{"formula": "NiPdAl2", "sg": "P4/mmm", "xc": "r2SCAN meta-GGA", "bare Drude plasma energy [eV]": 7.51, "energy of the lowest-lying plasmon [eV]": 18.36, "negative of the ratio of the real to the imaginary part of the permittivity at 633 nm": 0.35, "absorptance averaged over the solar spectrum in the opaque limit [%]": 34, "luminous transmittance of a 10 nm thick film [%]": 55, "spectral width of the indefinite-permittivity range [eV]": 0.00}
{"formula": "cubic AgInNiPd", "sg": "No. 216", "xc": "r2SCAN meta-GGA", "bare Drude plasma energy [eV]": 6.56, "energy of the lowest-lying plasmon [eV]": 10.82, "negative of the ratio of the real to the imaginary part of the permittivity at 633 nm": 0.50, "absorptance averaged over the solar spectrum in the opaque limit [%]": 34, "luminous transmittance of a 10 nm thick film [%]": 30, "absorptive part ε_2 of the interband dielectric function averaged from 800 to 2500 nm": 14}